DFT results

Within r²SCAN, monoclinic Co<sub>2</sub>FeTiS<sub>4</sub> (Cm, monoclinic) is found to have a conventional cell volume of 313.1 Å³ and a number of formula units Z of 2.